DFT results

Within GGA-PBEsol, chalcopyrite AgGaSe2 (I-42d) is found to have a volume of the conventional unit cell (16 atoms) of 391.3 Å³. L12 ScAl3 was studied in r²SCAN, where its unit cell volume equals 68.12 Å³ and its number of atoms in the cell equals 4. Within r²SCAN, Ag2CrO4 (Fddd) is found to have a unit cell volume of 771.7 Å³ and a number of formula units Z of 8. TaNb2C3 (P63/mmc) was studied in GGA-PBEsol, where its unit cell volume equals 131.6 Å³ and its number of atoms in the cell equals 12. Within MACE-MPA-0 (machine-learned potential), tetragonal GdSeS (P4/nmm) is found to have a conventional cell volume (Z = 2) of 130.7 Å³. Within LDA, tetragonal LiCu2VSe4 (P-42m) is found to have a unit cell volume of 173.7 Å³ and a number of formula units Z of 1. tetragonal La2MgGa (P4/mmm) was studied in r²SCAN, where its volume of the unit cell equals 114.9 Å³ and its number of formula units Z equals 1. Within r2SCAN+rVV10, triclinic CsTl2PuI6 (P1) is found to have a unit cell volume of 975.0 Å³, a number of formula units Z of 2 and a volume per atom of 48.75 Å³.